Crystal	Symmetry	Case	Theory	Remark	Result
Ca4SbNSe	#63	-	r2SCAN+rVV10	-	4p-projected electron count per Se site in the occupied bands 5.4; occupied Se 4p band center relative to the valence band maximum -3.16 eV
AlAs(001)–Ta interface	-	-	r2SCAN with HSE06 band edges	this method failed a lab check: a barrier's change between two contacts on one III–V crystal; this method failed a lab check: a barrier's change between two nitrides or other such compounds on Si or Ge	Ec − EF at the interface 0.793 eV; EF − Ev at the interface 1.20 eV
Sr2Ca6IrPd	#225	-	DFT-r2SCAN	-	formation energy per atom -0.26 eV atom⁻¹
CuZn2GaTe4	I-42m	-	HSE06 + spin-orbit coupling	-	900 K conductivity-to-relaxation-time ratio (undoped) 0.00048 ×10¹⁸ per Ω m s
6H-perovskite Ba3ZnSb2O9	-	zinc hopping between interstitial positions, ion charge: 2, path: the easiest	r2SCAN on a learned potential's paths	-	migration energy barrier 0.33 eV
Zn2SnSiN4	#31	evaluated at temperature T = 300 K	DFT-r2SCAN	-	frequency below which phonons contribute 50% of κL 69 cm^-1; frequency below which phonons contribute 90% of κL 112 cm^-1
SrPdInGa	#160	-	DFT-r2SCAN	-	4s-projected electron count per Ga site in the occupied bands 1.3; band center ε_4s − EF of occupied Ga states -6.33 eV; 4p-projected electron count per Ga site in the occupied bands 2.4; band center ε_4p − EF of occupied Ga states -2.55 eV
BaSrNiGe	#160	-	r2SCAN+rVV10	-	exfoliation energy 38.4 meV/Å²; layer exfoliation energy (ΔE_exf) 150 meV atom⁻¹; work function difference ΔΦ between the two faces of the monolayer 0.06 eV; layer thickness z_max − z_min from atomic coordinates 3.93 Å; relaxation strain of the exfoliated layer 1.9 %